DFT results

## TiGe2N4 [P63/mmc, hexagonal]
r2SCAN results
unit cell volume (Z = 2): 161.4 Å³

## cubic SrTiO3 [Pm-3m]
rigid-ion Morse (force field) results
cell volume (Z = 1): 60.36 Å³

## PtMg3 [Pm-3m, cubic]
TM results
unit cell volume (4 atoms): 69.51 Å³
volume per atom: 17.38 Å³

## SrAg2Se2 [P-3m1]
PBEsol results
unit cell volume: 118.5 Å³
number of formula units Z: 1

## Ir2CoCuAl4 [C222]
LDA results
conventional cell volume (Z = 2): 205.5 Å³
volume per atom: 12.84 Å³

## Th2Ru5B4 [Fmmm, orthorhombic]
r2SCAN results
conventional cell volume: 620.8 Å³
number of formula units Z: 4

## ZrTiPd2Si4 [P4mm]
BLYP results
unit cell volume: 133.7 Å³
number of atoms in the cell: 8

## AlSiS3 [P-31m, trigonal]
rVV10 results
unit cell volume: 200.0 Å³
number of formula units Z: 2
volume per atom: 20.00 Å³

## Ca2CdZnTe4 [I-4]
r2SCAN+D4 results
unit-cell volume: 592.0 Å³
number of formula units Z: 2

## Cd3ZnSe3Te [P3m1]
r2SCAN results
cell volume V (8 atoms): 230.4 Å³
volume per atom: 28.79 Å³

## GaCoF6 [R-3, rhombohedral]
r2SCAN results
volume of the conventional unit cell (hexagonal axes): 277.5 Å³
number of atoms in the cell: 24
volume per atom: 11.56 Å³

## SrGaSbO5 [C2/c, monoclinic]
r2SCAN results
unit cell volume (Z = 4): 430.7 Å³

## NiGa3V4O16 [P-1]
r2SCAN+U results
unit-cell volume: 273.4 Å³
number of formula units Z: 1
volume per atom: 11.39 Å³

## RbNa2PuF6 [R3, rhombohedral]
r2SCAN+U results
cell volume (hexagonal axes): 498.3 Å³
number of formula units Z: 3

## Mg3WN4 [Pmn21, orthorhombic]
r2SCAN results
conventional cell volume (Z = 2): 205.6 Å³

## HfHgCu4 [F-43m, cubic]
WC results
volume of the unit cell (24 atoms): 326.6 Å³
volume per atom: 13.61 Å³

## Cd4SnS3Te2 [I4mm, tetragonal]
LDA results
cell volume V (20 atoms): 460.8 Å³

## KRbSiF2Cl4 [Cm, monoclinic]
r2SCAN results
unit-cell volume: 431.0 Å³
number of atoms in the cell: 18

## K2Hg3Sn2S8 [Aea2]
PBE+D3 results
unit cell volume: 1631 Å³
number of atoms in the cell: 60
volume per atom: 27.19 Å³

## FeAl2Cl8 [C2/m, monoclinic]
r2SCAN+U+rVV10 results
unit cell volume: 556.6 Å³
number of atoms in the cell: 22
volume per atom: 25.30 Å³

## BiI3 [C2/m]
r2SCAN+D4 results
unit-cell volume (Z = 4): 706.4 Å³

## FeRu3Ga4 [P4/mmm, tetragonal]
PBEsol results
conventional cell volume: 104.0 Å³
number of formula units Z: 1

## LuCuCoAsP [C2221, orthorhombic]
SevenNet-l3i5 (machine-learned potential) results
remark: doubtful: it relaxed to a cell whose proportions differ from the given one's by over 8%
volume of the unit cell: 302.6 Å³
number of atoms in the cell: 20

## YAgSn [P-62m, hexagonal]
r2SCAN results
volume of the conventional unit cell (Z = 3): 212.3 Å³

## RhCuIn2 [P4/mmm, tetragonal]
r2SCAN results
cell volume V: 65.96 Å³
number of atoms in the cell: 4

## AgCu3Al3 [R3m, rhombohedral]
r2SCAN results
cell volume V (hexagonal axes): 293.4 Å³
number of formula units Z: 3

## LiRhPb [Pnma]
r2SCAN results
unit cell volume: 208.2 Å³
number of formula units Z: 4

## GeZnO2 [P3m1, trigonal]
PBEsol results
remark: doubtful
volume of the unit cell: 171.2 Å³
number of formula units Z: 3

## Na4SO5 [C2/c, monoclinic]
r2SCAN results
unit cell volume (40 atoms): 497.2 Å³

## CaIr3B2 [P6/mmm, hexagonal]
PBE results
volume of the unit cell (6 atoms): 80.88 Å³
volume per atom: 13.48 Å³

## Li2AgHF2 [P-3m1, trigonal]
PBE+D3(BJ) results
conventional cell volume: 60.40 Å³
number of atoms in the cell: 6

## Co4NiPt [P21/m, monoclinic]
r2SCAN results
unit cell volume: 138.6 Å³
number of formula units Z: 2